DFT results

We ran r2SCAN meta-GGA on WTi2Al3 (space group Amm2) and found that its unit cell volume is 187.6 Å³ and its number of formula units Z is 2.

We ran r2SCAN meta-GGA on tetragonal VFeCoGa (space group No. 93) (remark: doubtful: the cells may be in different spin or electronic states, so their differences needn't come from the stated change) and found that its unit cell volume is 191.1 Å³ and its number of formula units Z is 4.

When chalcopyrite ZnSnAs₂ is calculated with HSE06 hybrid DFT, the unit cell volume (Z = 4) is 407.3 Å³ and the volume per atom is 25.46 Å³.

We ran r2SCAN meta-GGA on triclinic RuNb₂O₅ (space group No. 2) and found that its unit cell volume is 894.1 Å³ and its number of atoms in the cell is 64.

We ran BEEF-vdW on monoclinic MnIr₂ (space group No. 12) (remark: not the ground state; doubtful) and found that its unit cell volume (Z = 4) is 160.7 Å³.

When rhombohedral Ga₅P₄As (space group No. 160) is calculated with DFT-LDA, the unit cell volume (hexagonal axes) is 603.4 Å³, the number of formula units Z is 3 and the volume per atom is 20.11 Å³.

We ran PET-OMat-S (machine-learned potential) on wurtzite SiGe and found that its unit cell volume (4 atoms) is 87.80 Å³ and its volume per atom is 21.95 Å³.

When tetragonal Rb₂CsNbS₄ (space group No. 121) is calculated with SevenNet-0 (machine-learned potential) (remark: doubtful: it relaxed to a cell whose proportions differ from the given one's by over 8%), the unit cell volume is 691.5 Å³ and the number of formula units Z is 2.

We ran r2SCAN meta-GGA on monoclinic AuGaHfO₃ (space group No. 14) and found that its unit cell volume is 931.0 Å³, its number of formula units Z is 12 and its volume per atom is 12.93 Å³.

When cubic Re₃As₇ (space group No. 229) is calculated with GGA-PBEsol, the unit cell volume (Z = 4) is 669.6 Å³.

When CS2 (space group P42/mnm) is calculated with r2SCAN+D3(BJ), the unit cell volume (6 atoms) is 159.9 Å³.

When tetragonal PbTe₂ (space group No. 140) is calculated with HSE06 hybrid DFT, the unit cell volume (12 atoms) is 399.8 Å³.

We ran PET-MAD-S 1.6 (machine-learned potential) on GaAlInN3 (space group P3m1) and found that its unit cell volume (Z = 1) is 60.26 Å³.

We ran r2SCAN+rVV10 on 2H-AlP and found that its unit cell volume (Z = 2) is 81.84 Å³.

We ran r2SCAN meta-GGA on rhombohedral Y₂In₂GaN₅ (space group No. 166) and found that its unit cell volume (hexagonal axes, Z = 3) is 382.5 Å³ and its volume per atom is 12.75 Å³.

When MgGeNSb (space group P3m1) is calculated with MACE-MPA-0 (machine-learned potential), the unit cell volume (Z = 1) is 84.81 Å³.

We ran HSE06 hybrid DFT on hexagonal Ti₅Nb (space group No. 191) and found that its unit cell volume is 102.9 Å³ and its number of formula units Z is 1.

We ran HSE06 hybrid DFT on Pb2VO2(SeO3)2Cl (space group P21) and found that its unit cell volume (Z = 2) is 458.4 Å³.

We ran vdW-DF3-opt1 on hexagonal YFI₂ (space group No. 194) and found that its unit cell volume is 219.0 Å³ and its number of atoms in the cell is 8.

When Mg6YSc3Co4 (space group Cm) is calculated with r2SCAN+rVV10, the unit cell volume is 546.2 Å³ and the number of atoms in the cell is 28.

We ran EAM (force field) on Pt5Ni4Cu (space group P4/mmm) and found that its unit cell volume is 126.4 Å³ and its number of formula units Z is 1.

We ran GGA-PBE on R8 Ge (space group R-3) and found that its unit cell volume (hexagonal axes, 24 atoms) is 519.2 Å³.

When orthorhombic CuAg₄ (space group No. 71) is calculated with r2SCAN meta-GGA, the unit cell volume (10 atoms) is 161.8 Å³ and the volume per atom is 16.18 Å³.

When monoclinic InAlGa₂P₄ (space group No. 8) is calculated with GFN1-xTB (tight binding), the unit cell volume is 366.6 Å³ and the number of formula units Z is 2.